Calculated properties

crystal	space group	system	method	remark	result
Ce2MgGe2	P4/mbm	-	r2SCAN	-	formation energy -0.79 eV per atom
trigonal InWO₄	P-3m1	(0001)-oriented surface	RPBE	relaxed again to a c axis 11% longer than its try's	adsorption energy of H by RPBE 0.95 eV
TiSi (210)/Sc₂O₃ (100)	-	-	r2SCAN+rVV10	this method failed a lab check: work of separation	work of separation 1.57 J/m²
NiAs-type molybdenum mononitride	-	-	r2SCAN	has imaginary modes; without LO-TO splitting	highest zone-center phonon frequency 610 cm⁻¹
C4H4CuN3O3	Pnma	-	r2SCAN+rVV10	-	layer thickness between outermost nuclei 5.49 Å; layer spacing in the crystal 5.70 Å; shortest contact between layers 2.59 Å
rhombohedral ordered ZnSe₀.₅S₀.₅	R3m	Li substituting for Zn, 3a site (0, 0, 0.49), most favorable growth conditions for the defect	r2SCAN with HSE06 band edges	-	formation energy with Fermi level in mid gap -0.22 eV
monoclinic Sr₃Be₄Si₄B₄O₂₁	P2₁	-	r2SCAN	-	electronic permittivity 2.89; lowest optical vibration at Γ 67 cm⁻¹; highest vibration at Γ, with the longitudinal shift 1225 cm⁻¹; mean frequency of the polar vibrations 119 cm⁻¹
tetragonal ZrHf₂Ru	P4mm	-	HSE06	-	density of states within about 0.2 eV of the Fermi level 0.818 states/eV per atom; mean Fermi velocity 4.049 10⁵ m/s; shear modulus (Hill average) 72.78 GPa; Young's modulus (Hill average) 184.9 GPa; elastic constant C11 272.8 GPa; elastic constant C12 67.44 GPa
TiTe2	R-3m	-	r2SCAN	-	resistivity rise at 300 K 0.35 % per K; resistivity at 77 K 16 μΩ cm; resistivity of 8nm wire along best of three axes at 300 K 83 μΩ cm; current weighted mean free path at 300 K 4.2 nm; Drude lifetime at 300 K 9.0 fs; electronic thermal conductivity by Wiedemann Franz at 300 K 8.1 W/(m K)
hexagonal La₂ZnSi₃	P-6m2	-	r2SCAN	-	width of hyperbolic range 0.00 eV; mean interband ε2 from 800 to 2500 nm 38
tetragonal La₂CuBi₄	P-4m2	-	r2SCAN+rVV10	-	plasma frequency 4.83 eV; rms Fermi velocity 8.16 ×10⁵ m/s; resistivity times mean free path 18.9 ×10⁻¹⁶ Ω m²; lowest plasma frequency 1.84 eV; highest plasma frequency 5.77 eV; resistivity times mean free path along best axis 13.5 ×10⁻¹⁶ Ω m²
Pt2Cu5Au2	C2/m	-	r2SCAN	-	colour CIELAB (L*) 82; colour CIELAB (a*) 1; colour CIELAB (b*) 6; colour CIELAB (C*) 6
cubic Cs₂HgSiF₆	Fm-3m	-	r2SCAN	-	mean electron effective mass 1.20 electron masses
ZrAu2Zn3	P6/mmm	-	r2SCAN	-	reflectance (450 nm) 43 %; reflectance (550 nm) 49 %; reflectance (633 nm) 54 %; reflectance (650 nm) 55 %
Sn4As3	R-3m	-	optB86b-vdW	-	formation energy -0.10 eV per atom
hexagonal NaBeSb	P6₃/mmc	(11-20)-oriented surface, film thickness 4.1 Å	HSE06	-	calculated band gap 2.21 eV
monoclinic Ba₃NF₃	P2₁/m	La substituting for Ba, crystallographic site 2e, x/a = 0.08, y/b = 0.25, z/c = 0.37	r2SCAN with HSE06 band edges	further charges may be stable	transition level above valence band (+1/0) 2.26 eV; transition level below conduction band (+1/0) 0.01 eV
cubic MgZr₃N	Pm-3m	neutral N monovacancy, vs. pure elements, 35 atoms/cell	r2SCAN	-	formation energy 4.63 eV
TiVMn2	P4/mmm	dilute Al solute	r2SCAN	it replaces V; with a chemical potential of -0.41 eV for the replaced atom	heat of solution from its element -0.84 eV
tetragonal CuAl₃P₂Se₂	P-4m2	P monovacancy	DD-RSH-CAM	further charges may be stable	transition level above valence band (+1/-1) 1.32 eV; transition level below conduction band (+1/-1) 1.08 eV
Cs2NaInH6	Fm-3m	-	r2SCAN	-	volume 17.4 Å³ per atom
monoclinic Cs₂Cu₂ThTe₄	C2/m	-	r2SCAN+rVV10 shifted to the HSE06 gap	-	refractive index at long wavelengths 2.69; electronic permittivity 7.22; refractive index at 589 nm 3.11; birefringence at long wavelengths 0.291; birefringence at 589 nm 0.611; onset of direct absorption at 1 per μm 1.58 eV
orthorhombic Li₂AsHS₄	Pmn2₁	-	r2SCAN	-	volume 21.1 Å³ per atom
1L MoSe₂ in contact with Ti₃C₂Cl₂	-	-	r2SCAN+rVV10 with HSE06 band edges	this method failed a lab check: a barrier's change between two contacts, against spectra	electron barrier 0.810 eV; hole barrier 0.996 eV